Computed values

## Ge2 Sc7 Te2 (Imm2, #44)
r²SCAN results
calculated E_g: 0.00 eV

## Cu1 Ni2 Ru1 (P-6m2, #187)
HSE results
calculated E_g: 0.00 eV

## Bi1 Ga1 O2 (P2_1, #4)
r2SCAN+rVV10 results
formation energy: -1.52 eV per atom

## LiTl4Br3I2 (C2/m)
HSE results
remark: doubtful
m_e*: 0.40 m_e

## Bi3ScS6 (P21/m)
r2SCAN+rVV10 results
calculated E_g (direct): 1.37 eV
calculated fundamental gap including spin–orbit effects: 0.75 eV

## Cd1 Li2 Rb2 Se4 Zn1 (C222, #21), on the lattice of Rb2Li2MgZnSe4
GGA-PBEsol results
static ε_r: 10.5

## diiridium trisulfide (Ir2S3) (Pbcn, #60)
GGA-PBEsol results
m_e*: 0.71 m_e

## MgAgZnAl (F-43m)
r²SCAN results
free-carrier plasma energy without interband screening: 7.49 eV
position of the lowest plasmon resonance: 12.57 eV
plasmonic FOM (−Re ε/Im ε) at 633 nm: 1.5
opaque-surface solar absorptance α_sol: 20 %
T_lum (film thickness 10 nm): 13 %
mean imaginary part of the interband dielectric function from 800 to 2500 nm: 50